r2SCAN meta-GGA predicts that ZrTi$_{2}$Bi in Cmcm has an energy above the convex hull of 0.0 meV atom⁻¹, an E$_{coh}$ of 4.65 eV/atom, a N(E$_{F}$) of 0.50 per eV per atom, a γ$_{band}$ of 4.72 mJ/(mol K²), a density of 7.86 g/cc and a heat of formation with spin-orbit effects included of -0.295 eV/atom.
PBEsol+DMFT gives Sc$_{3}$Pd$_{2}$Cu in P4/mmm a γ of 8.778 mJ/(mol K²).
PBEsol+DMFT predicts that the (010) surface of Ta$_{3}$Mo in P2$_{1}$/m (4.6 Å thick film) has a γ of 13.392 mJ/(mol K²).
r2SCAN meta-GGA predicts that hexagonal elpasolite Cs2NaAlF6 in R-3m has a S$_{vib}$ at 50 K of 35 J/(mol K), a S$_{vib}$ at 100 K of 97 J/(mol K), a S$_{vib}$ at 200 K of 204 J/(mol K), a S$_{vib}$ at 298 K of 285 J/(mol K), a S$_{vib}$ at 600 K of 445 J/(mol K) and a S$_{vib}$ at 1000 K of 569 J/(mol K).
r2SCAN meta-GGA gives Ba$_{2}$In$_{3}$GaAl$_{4}$ in P$\bar{4}$m2 an energy above the convex hull of 37 meV atom⁻¹, an E$_{coh}$ of 3.22 eV/atom, a N(E$_{F}$) of 0.22 per eV per atom, a γ$_{band}$ of 5.2 mJ/(mol K²) and a density of 5.13 g/cc.
DFT (PBEsol) predicts that PbGe$_{3}$O$_{8}$ in Cmmm has a lowest optical-branch frequency at the BZ center (negative for an imaginary mode) of 90.93 1/cm, a direction-averaged CLTE at room temperature of 6.269 ppm/°C, a Grüneisen γ(300 K) of 1.225, a C$_{p}$ at room temperature of 223.0 J/(mol K) and a S(298.15 K) of 208.4 J/(mol K).
r2SCAN+rVV10 predicts that Rb$_{8}$O$_{5}$ in C2/m has an energy above the convex hull of 123 meV atom⁻¹, an E$_{coh}$ of 2.63 eV/atom, a N(E$_{F}$) of 0.63 per eV per atom, a γ$_{band}$ of 19.1 mJ/(mol K²) and a density of 3.49 g/cc.
a learned potential, harmonic, on a structure that the potential relaxed and DFT didn't gives triberyllium dinitride (Be3N2) in Ia$\bar{3}$ a first phononic band gap edge ratio from a machine-learned interatomic potential (upper/lower, 1 when there is no gap) of 1.03, an E$_{ZP}$ (ML potential) of 120.0 meV atom⁻¹ and a MLIP vibrational entropy S$_{vib}$ at 298 K of 31.0 J/(mol K). When Be3N2 (Ia-3) is measured, the standard entropy is 34 J/(mol K) (298 K).
r2SCAN, harmonic, at constant volume gives zircon-type holmium vanadate (HoVO4) a r2SCAN harmonic phonon heat capacity at 298 K of 111.0 J/(mol K).
r2SCAN meta-GGA predicts that Ti$_{7}$Rh$_{4}$Ir$_{2}$B$_{8}$ in Pm has an energy above the convex hull of 55 meV atom⁻¹, an E$_{coh}$ of 6.57 eV/atom, a N(E$_{F}$) of 0.38 per eV per atom, a γ$_{band}$ of 18.7 mJ/(mol K²), a density of 8.65 g/cc and a heat of formation with spin-orbit effects included of -0.930 eV/atom.
r2SCAN meta-GGA gives La$_{10}$Si$_{17}$ in Imm2 an energy above the convex hull of 2 meV atom⁻¹, an E$_{coh}$ of 5.14 eV/atom, a N(E$_{F}$) of 0.33 per eV per atom, a γ$_{band}$ of 21.1 mJ/(mol K²) and a density of 4.92 g/cc.
PBEsol+DMFT predicts that GdFe2B2 in I4/mmm has a γ of 24.175 mJ/(mol K²).
PBEsol+DMFT predicts that Ru$_{6}$Cd$_{5}$P in Immm (external pressure of 20 GPa) has a γ of 48.61 mJ/(mol K²).
PBEsol+DMFT predicts that Y2PdPtAu2Ag2 in C222 has a γ of 6.176 mJ/(mol K²).
r2SCAN, harmonic, at constant volume gives vaterite lutetium orthoborate (LuBO3) in C2/c a r2SCAN harmonic phonon heat capacity at 298 K of 78.0 J/(mol K).
a learned potential, harmonic, on a structure that the potential relaxed and DFT didn't predicts that La$_{2}$Cd$_{14}$Ga$_{3}$ in R$\bar{3}$m (element: La) has a first phononic band gap edge ratio from a machine-learned interatomic potential (upper/lower, 1 when there is no gap) of 1, an E$_{ZP}$ (ML potential) of 17.6 meV atom⁻¹, a MLIP vibrational entropy S$_{vib}$ at 298 K of 899 J/(mol K), a La-projected average phonon frequency ⟨ω⟩ (ML potential) of 86 1/cm and an rms displacement of La along one axis at 298 K from a machine-learned potential of 0.102 angstrom.
a learned potential, harmonic, on a structure that the potential relaxed and DFT didn't predicts that Sr$_{2}$SiTe$_{2}$Se$_{2}$ in P2$_{1}$/m has a first phononic band gap edge ratio from a machine-learned interatomic potential (upper/lower, 1 when there is no gap) of 1.17, an E$_{ZP}$ (ML potential) of 26.7 meV atom⁻¹ and a MLIP vibrational entropy S$_{vib}$ at 298 K of 289.1 J/(mol K).
r2SCAN meta-GGA gives Co$_{3}$Ni$_{2}$Ir$_{4}$ in C2/m an energy above the convex hull of 66 meV atom⁻¹, an E$_{coh}$ of 5.72 eV/atom, a N(E$_{F}$) of 0.95 per eV per atom, a γ$_{band}$ of 20.07 mJ/(mol K²), a density of 15.62 g/cc and a heat of formation with spin-orbit effects included of 0.044 eV/atom.
r2SCAN meta-GGA predicts that Cu$_{3}$Ir$_{3}$S$_{8}$ in R$\bar{3}$m has an energy above the convex hull of 44 meV atom⁻¹, an E$_{coh}$ of 4.47 eV/atom, a N(E$_{F}$) of 0.62 per eV per atom, a γ$_{band}$ of 20.4 mJ/(mol K²), a density of 7.16 g/cc and a heat of formation with spin-orbit effects included of -0.422 eV/atom.
r2SCAN meta-GGA predicts that Nb$_{2}$MnPd in P4/mmm has an energy above the convex hull of 129 meV atom⁻¹, an E$_{coh}$ of 5.19 eV/atom, a N(E$_{F}$) of 0.47 per eV per atom, a γ$_{band}$ of 4.40 mJ/(mol K²) and a density of 8.94 g/cc.
r2SCAN+U predicts that CaBiFe$_{2}$O$_{6}$ in I4mm has an energy above the convex hull of 90 meV atom⁻¹, a N(E$_{F}$) of 0.07 per eV per atom, a γ$_{band}$ of 1.7 mJ/(mol K²), a density of 6.43 g/cc and a heat of formation with spin-orbit effects included of -1.767 eV/atom.
r2SCAN meta-GGA predicts that Pd$_{7}$GaTe$_{2}$ in I4/mmm has an energy above the convex hull of 47 meV atom⁻¹, an E$_{coh}$ of 3.97 eV/atom, a N(E$_{F}$) of 0.46 per eV per atom, a γ$_{band}$ of 10.8 mJ/(mol K²), a density of 10.03 g/cc and a heat of formation with spin-orbit effects included of -0.354 eV/atom.
r2SCAN meta-GGA predicts that the Pd$_{5}$In$_{3}$ IMC has an excess volume relative to the pure elements of -12.8 %, an enthalpy of formation of -454.4 kJ/mol, an energy relative to competing phases of -10.4 kJ/mol, a Young's modulus of 100 GPa, a B$_{0}$ of 143 GPa and a modulus of rigidity of 36 GPa.
PBEsol+DMFT gives LiMoOsAl in F-43m a γ of 0.880 mJ/(mol K²).
r2SCAN meta-GGA gives Zr$_{3}$Ti$_{2}$Ni$_{3}$ in P6$_{3}$/mcm an energy above the convex hull of 24 meV atom⁻¹, an E$_{coh}$ of 5.37 eV/atom, a N(E$_{F}$) of 1.02 per eV per atom, a γ$_{band}$ of 19.12 mJ/(mol K²) and a density of 6.84 g/cc.
r2SCAN meta-GGA gives D024 TiNi$_{3}$ a S$_{vib}$ at 50 K of 3.6 J/(mol K), a S$_{vib}$ at 100 K of 24.0 J/(mol K), a S$_{vib}$ at 200 K of 70.4 J/(mol K), a S$_{vib}$ at 298 K of 104.8 J/(mol K), a S$_{vib}$ at 600 K of 171.2 J/(mol K) and a S$_{vib}$ at 1000 K of 221.6 J/(mol K). In experiments on it, the standard entropy is 104.6 J/(mol K) (298 K).
PBEsol+DMFT gives FeRuAlP in Pmm2 (superlattice with a 1 + 1 repeat) a γ of 13.236 mJ/(mol K²).
r2SCAN meta-GGA gives Mg$_{4}$PtBi in C2/c an energy above the convex hull of 78 meV atom⁻¹, an E$_{coh}$ of 2.92 eV/atom, a N(E$_{F}$) of 0.33 per eV per atom, a γ$_{band}$ of 4.62 mJ/(mol K²), a density of 6.01 g/cc and a heat of formation with spin-orbit effects included of -0.430 eV/atom.
r2SCAN+rVV10 gives NaRe2O2Cl6 in Immm an energy above the convex hull of 3 meV atom⁻¹, an E$_{coh}$ of 4.15 eV/atom, a N(E$_{F}$) of 0.20 per eV per atom, a γ$_{band}$ of 5.2 mJ/(mol K²), a density of 4.90 g/cc and a heat of formation with spin-orbit effects included of -1.353 eV/atom.
DFT (PBEsol) predicts that Hf3NbC4 in Pmmm has a lowest optical-branch frequency at the BZ center (negative for an imaginary mode) of 136.1 1/cm, a direction-averaged CLTE at room temperature of 5.413 ppm/°C, a Grüneisen γ(300 K) of 1.688, a C$_{p}$ at room temperature of 151.36 J/(mol K) and a S(298.15 K) of 151.92 J/(mol K).
r2SCAN+U gives CrVAsO6 in P42nm a heat capacity at constant volume (50 K) of 7.2 J/(mol K), a heat capacity at constant volume (100 K) of 39.6 J/(mol K), a heat capacity at constant volume (200 K) of 110.7 J/(mol K), a heat capacity at constant volume (298 K) of 153.9 J/(mol K), a heat capacity at constant volume (600 K) of 202.5 J/(mol K) and a heat capacity at constant volume (1000 K) of 216.0 J/(mol K).
r2SCAN+U predicts that MgV$_{5}$O$_{12}$ in P1 has a S$_{vib}$ at 50 K of 25 J/(mol K), a S$_{vib}$ at 100 K of 86 J/(mol K), a S$_{vib}$ at 200 K of 223 J/(mol K), a S$_{vib}$ at 298 K of 340 J/(mol K), a S$_{vib}$ at 600 K of 599 J/(mol K) and a S$_{vib}$ at 1000 K of 815 J/(mol K).